First-principles data

[r²SCAN] AgBi2PuO8 in C2/m: states at Fermi level with spin-orbit coupling = 0.08 per eV per atom
[r²SCAN] Ca3SiO5 in P63mc, no. 186: static dielectric constant = 10.0
[r2SCAN+U] Co2(TeO3)F2 in Pnma, at 600 K: cubic forces at classical thermal displacements percent of harmonic = 24, four phonon percent of heat carrying phonons scattering = 10, tunnelling percent of conductivity = 26
[r²SCAN] SrCaGe in Pnma, no. 62: vibrational free energy (50 K) = 23 meV/atom, vibrational free energy (100 K) = 17 meV/atom, vibrational free energy (200 K) = -8 meV/atom, vibrational free energy (298 K) = -44 meV/atom, vibrational free energy (600 K) = -198 meV/atom, vibrational free energy (1000 K) = -464 meV/atom
[GGA-PBEsol] ordered Mg0.5Hg0.5Te in Pmn21, no. 31, at a pressure of 1 GPa (remark: without LO-TO splitting): highest zone-center phonon = 269 cm-1
[r2SCAN+rVV10] SnHfWS6 in P3m1: calculated band gap = 0.00 eV
[HSE] alpha-GeTe in R3m, no. 160: calculated band gap = 0.69 eV [experimental value: optical gap 0.5 eV]
[r²SCAN] SnSbSe2 in P21/m, no. 11, -1.5% (001) biaxial strain: lattice constant a = 4.981 Å, lattice constant b = 4.054 Å, lattice constant c = 11.31 Å, density = 5.798 g/cm³, mean distance to the nearest neighbour = 2.650 Å, shortest distance from Sn to its first shell of neighbours = 2.723 Å
[r²SCAN] Ca2SiO4 in P21/c, no. 14, for T = 600 K: frequency below which heat is carried (50%) = 73 cm-1, frequency below which heat is carried (90%) = 258 cm-1
[r²SCAN] La2YRh9 in R-3m: interband ε2 (3 eV) = 17, interband ε2 (5 eV) = 8.0
[r²SCAN] Mg3Pd7Si4 in C2/m, no. 12: colour CIELAB (L*) = 81, colour CIELAB (a*) = 0.00, colour CIELAB (b*) = 7, colour CIELAB (C*) = 7
[r2SCAN+rVV10] Ca4La2Sb3O2 in I4/mmm, no. 139: bulk modulus = 60 GPa
[TASK] CaInCl3 in Cmcm, no. 63: hole mass (harmonic mean over directions) = 1.785 m_e
[HSE06 + spin-orbit coupling] BaCaZnTe3 in Cmcm, no. 63: undoped Seebeck coefficient (900 K) = -346 μV/K
[HSE] CaGeO3 perovskite in Pnma, no. 62, point defect Ca(Ge) (remark: further charges may be stable): transition level above valence band (-1/-2) = 1.06 eV, transition level below conduction band (-1/-2) = 2.82 eV
[r²SCAN] Sr3(BO3)As in P63/mmc, no. 194, for T = 300 K: lattice thermal conductivity within one 100 nm grain (a) = 2.3 W/(m K), lattice thermal conductivity within one 100 nm grain (b) = 2.3 W/(m K), lattice thermal conductivity within one 100 nm grain (c) = 1.9 W/(m K)